Formula & Space group & Theory & Result \\
\hline
trigonal PtSeTe & #156 & PET-OMat-S (machine-learned potential) & conventional cell volume (Z = 1) 70.52 Å³ \\
zinc-blende cadmium(II) sulfide & - & DFT (LDA) & cell volume V (Z = 4) 190.8 Å³ \\